DFT results

r²SCAN run on VMnB2 (space group Pmc21, no. 26) finished: volume of the unit cell (Z = 2) = 70.48 Å³
r2SCAN+rVV10 run on Sn2SBr2 (space group R-3m) finished: volume of the unit cell (hexagonal axes, Z = 3) = 445.0 Å³, volume per atom = 29.67 Å³
PET-OMat-S+D3(BJ) (machine-learned potential) run on ordered Sc0.6Ga0.4N (space group I4/mmm, no. 139) finished: volume of the unit cell = 213.9 Å³, number of atoms in the cell = 20, volume per atom = 10.70 Å³
PET-MAD-S 1.6+D3(BJ) (machine-learned potential) run on ordered Hf0.5Zr0.5Cl4 (space group P2, no. 3) finished: volume of the unit cell (10 atoms) = 272.8 Å³
rVV10 run on lead oxalate (space group C2/c, no. 15) finished: volume of the unit cell (Z = 4) = 376.8 Å³
PBEsol run on Nb4TaAlMo2 (space group P4/mmm, no. 123) finished: volume of the unit cell = 133.7 Å³, number of atoms in the cell = 8
LDA run on MgS (space group F-43m) finished: volume of the unit cell (Z = 4) = 175.0 Å³, volume per atom = 21.87 Å³
MACE-MPA-0 (machine-learned potential) run on HfTi2N3 (space group P-3m1, no. 164) finished: volume of the unit cell = 61.94 Å³, number of atoms in the cell = 6, volume per atom = 10.32 Å³
r²SCAN run on TiWC2 (space group R3m, no. 160) finished: volume of the unit cell (hexagonal axes) = 365.4 Å³, number of atoms in the cell = 36
HSE06 run on MgNb2Pt9 (space group P4/mmm, no. 123) finished: volume of the unit cell (12 atoms) = 184.9 Å³
r2SCAN+rVV10 run on SmBiOS2 (space group P4/nmm, no. 129) finished: volume of the unit cell = 217.6 Å³, number of atoms in the cell = 10
r²SCAN run on SrMnO2 (space group P63mc, no. 186) finished: volume of the unit cell = 123.9 Å³, number of atoms in the cell = 8